Computed values

Q: What does vdW-DF3-opt1 give for tetragonal Ta2Se in P4/nmm, No. 129?
A: The volume of the conventional unit cell (Z = 2) is 112.0 Å³ and the volume per atom is 18.67 Å³.

Task: estimate the SevenNet-0 (machine-learned potential) result for tetragonal Ba3Bi2O5Se in P4/mmm, No. 123.
Answer: volume of the conventional unit cell 238.6 Å³ and number of formula units Z 1

Task: estimate the MACE-MPA-0 (machine-learned potential) result for tetragonal GeSiO4 in I4_1md, No. 109.
Answer: volume of the conventional unit cell (24 atoms) 213.1 Å³ and volume per atom 8.880 Å³

Task: estimate the SevenNet-0 (machine-learned potential) result for tetragonal SrCuAlN in P4/nmm, No. 129 (remark: doubtful: it relaxed to a cell whose proportions differ from the given one's by over 8%).
Answer: volume of the conventional unit cell (Z = 2) 140.7 Å³

Task: estimate the optB86b-vdW result for tetragonal IrPt in P4/mmm, No. 123.
Answer: volume of the conventional unit cell (2 atoms) 29.76 Å³

Task: estimate the PET-OMAD-S+D3(BJ) (machine-learned potential) result for monoclinic In4TeSe2S in Pm, No. 6.
Answer: volume of the conventional unit cell 226.1 Å³ and number of formula units Z 1

Task: estimate the rigid-ion Morse (force field) result for cubic Ba2ZrTiO6 in Fm-3m, No. 225.
Answer: volume of the conventional unit cell 548.4 Å³, number of formula units Z 4 and volume per atom 13.71 Å³

Q: What does r²SCAN+rVV10 give for triclinic C14H12N2O4 in P-1, No. 2?
A: The volume of the conventional unit cell is 288.9 Å³ and the number of formula units Z is 1.

Task: estimate the MACE-MPA-0 (machine-learned potential) result for tetragonal LaC2 in I4/mmm.
Answer: volume of the conventional unit cell 103.0 Å³ and number of formula units Z 2

Task: estimate the MACE-MPA-0 (machine-learned potential) result for cubic MgZnIn4O8 in F-43m, No. 216.
Answer: volume of the conventional unit cell 738.5 Å³ and number of formula units Z 4

Task: estimate the HSE result for orthorhombic NaLiSiN2 in Ima2, No. 46.
Answer: volume of the conventional unit cell 255.2 Å³ and number of atoms in the cell 20

Task: estimate the GGA-PBEsol result for trigonal HgSbAs in P3m1, No. 156.
Answer: volume of the conventional unit cell (3 atoms) 74.86 Å³

Task: estimate the MACE-MPA-0 (machine-learned potential) result for tetragonal TaNbWMo in P4mm, No. 99.
Answer: volume of the conventional unit cell 68.02 Å³, number of atoms in the cell 4 and volume per atom 17.01 Å³

Q: What does r²SCAN+rVV10 give for cubic KBrCl2 in Pa-3, No. 205?
A: The volume of the conventional unit cell is 467.0 Å³, the number of atoms in the cell is 16 and the volume per atom is 29.19 Å³.

Task: estimate the optB88-vdW result for BaAuAs2 in Cmcm.
Answer: volume of the conventional unit cell (16 atoms) 418.9 Å³ and volume per atom 26.18 Å³

Q: What does GGA-PBE give for cubic Fe3AlSi in Pm-3m, No. 221?
A: The volume of the conventional unit cell (5 atoms) is 73.91 Å³ and the volume per atom is 14.78 Å³.

Q: What does PBE+D3(BJ) give for orthorhombic NbMo3S8 in Pmm2, No. 25?
A: The volume of the conventional unit cell is 210.4 Å³ and the number of atoms in the cell is 12.

Task: estimate the PET-MAD-S 1.6 (machine-learned potential) result for CsCl-type LaZn in Pm-3m, No. 221.
Answer: volume of the conventional unit cell (2 atoms) 52.45 Å³ and volume per atom 26.23 Å³

Q: What does r²SCAN give for Mo6SiP8 in P31m?
A: The volume of the conventional unit cell (15 atoms) is 233.6 Å³.

Task: estimate the DFT-LDA result for scheelite-type SrMoO4 in I41/a.
Answer: volume of the conventional unit cell (Z = 4) 332.0 Å³

Q: What does DFT-LDA give for SnZnO2 in P4/nmm?
A: The volume of the conventional unit cell is 113.6 Å³, the number of formula units Z is 2 and the volume per atom is 14.20 Å³.

Q: What does SevenNet-l3i5 (machine-learned potential) give for orthorhombic-I zirconium dioxide?
A: The volume of the conventional unit cell (24 atoms) is 293.9 Å³.

Q: What does r²SCAN give for hexagonal YGeB in P-6m2, No. 187?
A: The volume of the conventional unit cell (Z = 1) is 47.46 Å³ and the volume per atom is 15.82 Å³.

Q: What does HISS+SOC give for tetragonal Ba2Ag2SeTeCl2 in P4mm, No. 99?
A: The volume of the conventional unit cell is 224.8 Å³ and the number of atoms in the cell is 8.